| Formula | Symmetry | Method | Result |
|---|---|---|---|
| PbCaP2O8 | #15 | PBEsol | cell volume V (48 atoms) 636.9 Å³ |
| In4RuIrBa2 | #38 | PET-OMat-S (machine-learned potential) | volume of the unit cell 437.3 Å³; number of formula units Z 2 |
| AgCsC2 | #131 | TM | volume of the conventional unit cell (8 atoms) 229.7 Å³ |
| trinickel silicide | #221 | PET-OMat-S (machine-learned potential) | unit cell volume 42.87 Å³; number of atoms in the cell 4; volume per atom 10.72 Å³ |
| ULi3N3 | #221 | HSE06 | conventional cell volume (Z = 1) 80.99 Å³ |
| Al4NiLu | #63 | r²SCAN | unit cell volume (Z = 4) 396.2 Å³ |
| Zr2SiGeO8 | #44 | r²SCAN | unit cell volume (24 atoms) 257.5 Å³; volume per atom 10.73 Å³ |
| Mo3CsCl7 | #163 | r²SCAN+rVV10 | unit-cell volume 1164 Å³; number of formula units Z 4 |
| PdCu4O8 | #216 | MACE-MPA-0 (machine-learned potential) | unit cell volume (52 atoms) 597.7 Å³; volume per atom 11.49 Å³ |
| Ga3In2N5 | #160 | PBEsol | unit-cell volume (hexagonal axes) 389.5 Å³; number of atoms in the cell 30 |
| Nb2In7C | R-3m | PBEsol | unit-cell volume (hexagonal axes, 30 atoms) 637.2 Å³ |
| Hg2Ag2LaMg | #164 | r²SCAN+D3(BJ) | volume of the conventional unit cell 136.2 Å³; number of atoms in the cell 6; volume per atom 22.70 Å³ |
| caesium hydroxide | #36 | HSEsol | volume of the conventional unit cell 211.1 Å³; number of atoms in the cell 12 |
| Ti2NbHf3N6 | #12 | optB88-vdW | volume of the conventional unit cell (24 atoms) 260.2 Å³ |
| SnGeCO6 | #149 | revPBE0 | unit cell volume (9 atoms) 80.77 Å³; volume per atom 8.975 Å³ |
| PtTaAs2Br2 | #6 | PBE+D3(BJ) | conventional cell volume 133.9 Å³; number of formula units Z 1 |